crystal & symmetry & functional & result \\
\hline
SrAl2Se4 & Cccm & r2SCAN & VBM shift per unit temperature at room temperature excluding lattice expansion 0.39 meV/K; zero-point renormalization of the valence band maximum at fixed lattice parameters 80 meV; VB edge energy shift ΔEv at room temperature excluding lattice expansion 162 meV \\
breyite (monocalcium silicate) & P-1 & r2SCAN & temperature coefficient of the conduction band edge at room temperature (fixed lattice) -0.39 meV/K; zero-point renormalization of the conduction band minimum at fixed lattice parameters -234 meV; conduction band edge shift at room temperature (fixed lattice) -296 meV \\
Sc6WO12 & R-3 & r2SCAN & temperature coefficient of the conduction band edge at room temperature (fixed lattice) -0.35 meV/K; zero-point renormalization of the conduction band minimum at fixed lattice parameters -504 meV; conduction band edge shift at room temperature (fixed lattice) -561 meV \\